{"formula": "HgCr2(P2O7)2", "sg": "P-1", "xc": "HSE", "calculated minimum direct band gap [eV]": 3.56, "bandgap calculated with spin–orbit coupling (SOC) [eV]": 3.28}
{"formula": "LaAlV2O8", "sg": "P-3m1", "xc": "HSE", "clamped-ion dielectric permittivity ε(∞)": 3.53, "refraction index": 1.88, "birefringence": 0.120, "below-gap reflectance": 0.093, "electronic contribution to the polarizability [Å³ per formula unit]": 17.8}
{"formula": "non-crystalline In0.52Si0.27W0.16Ga0.05O1.875", "xc": "r2SCAN+rVV10", "remark": "a learned potential made the glass", "density (d) [g/cc]": 5.542, "Young's modulus (Y) [GPa]": 80.122, "average cation coordination number": 5.043, "average bond length d_avg [angstrom]": 1.976, "energy of formation ΔEf [eV/atom]": -2.211}
{"formula": "Gd2La2ON3", "sg": "Pm", "xc": "HSE", "average DOS within approximately ±0.4 eV of the Fermi level [states/eV per atom]": 0.166, "spin polarization near the Fermi level [%]": 5.15, "maximum local spin moment [Bohr magnetons]": 7.004}
{"formula": "ordered Sr0.5Ca0.5Au", "sg": "Pmma", "xc": "r²SCAN", "average volume per atom [Å^3/atom]": 27.4}
{"formula": "non-crystalline Si–C–N–H (24 at.% Si, 31 at.% C, 28 at.% N and 17 at.% H, 2.138 g/cm3)", "xc": "r2SCAN+rVV10", "remark": "a learned potential made the glass", "Cahill-Pohl minimum thermal conductivity at 300 K [W m-1 K-1]": 1.5, "high-T Cahill-Watson-Pohl minimum thermal conductivity [W m-1 K-1]": 2.0, "longitudinal acoustic velocity [km/s]": 8.42, "transverse sound speed cT [km/s]": 4.97}
{"formula": "Tl2Mn2VSe4", "sg": "C2/m", "xc": "r2SCAN + spin-orbit coupling", "orbital magnetic moment of vanadium with spins along [0.09 0 1] [Bohr magnetons]": -0.026, "orbital moment μL of V for b-axis magnetisation [Bohr magnetons]": -0.027}
{"formula": "Rb2CeBr6", "sg": "P21/c", "xc": "HSE", "calculated minimum direct band gap [eV]": 2.73, "bandgap calculated with spin–orbit coupling (SOC) [eV]": 2.50, "calculated lowest direct energy gap with spin–orbit effects [eV]": 2.50}
{"formula": "NaAgGa2S4", "sg": "I-4", "xc": "r2SCAN shifted to the HSE06 gap", "zero-frequency electronic refractive index": 2.25, "clamped-ion dielectric permittivity ε(∞)": 5.05, "RI at 589 nm": 2.36, "static electronic birefringence": 0.065, "Δn(589 nm)": 0.067, "Abbe no.": 14}
{"formula": "CuMn2Br5", "sg": "Cm", "xc": "r2SCAN+U+rVV10", "me* (DOS) [m_0]": 0.53, "effective conduction band density of states (300 K) [cm^-3]": 9.7e+18, "energy separation to the next conduction band of the same spin [eV]": 0.36, "mh* [m_0]": 3.5, "density-of-states mass md* for holes [m_0]": 5.8, "Nv at 300 K [cm^-3]": 3.5e+20}
{"formula": "FeGaRuO6", "sg": "P-31c", "xc": "r2SCAN+U", "worst-axis ρ0λ [×10⁻¹⁶ Ω m²]": 46.7, "degree of transport spin polarisation [%]": -100}
{"formula": "lutetium niobate (110) on top of cesium hydride (100)", "xc": "r2SCAN+rVV10", "separation work [J m-2]": 0.94, "shortest interatomic distance across the interface [angstrom]": 2.10, "interface dipole (ID) [eV]": 1.40}